Computed values

Chevrel-type CdMo6S8(10-11) surface (outermost layer half a layer of Cd, subsurface S) was studied in r2SCAN meta-GGA, where its perpendicular relaxation of the outermost cadmium atoms away from the slab's central plane equals -1.64 Å.
magnesium aluminum oxide(130) surface in Cmcm (outermost layer MgO, subsurface 2 O) was studied in r2SCAN meta-GGA, where its perpendicular relaxation of the outermost magnesium atoms away from the slab's central plane equals -0.10 Å and its perpendicular relaxation of the outermost oxygen atoms away from the slab's central plane equals 0.09 Å.
Cs2Zn(N3)4(100) surface in Pca21 (outermost layer Cs, subsurface 3 N) was studied in r2SCAN meta-GGA, where its perpendicular relaxation of the outermost cesium atoms away from the slab's central plane equals -0.24 Å.
Within r2SCAN+rVV10, the (010) surface of C14H28Cu2O20 in P-1 (ending in HO (out of H2O) over H (out of H2O) and H) is found to have a perpendicular relaxation of the outermost hydrogen atoms away from the slab's central plane of 0.34 Å and a perpendicular relaxation of the outermost oxygen atoms away from the slab's central plane of -0.40 Å.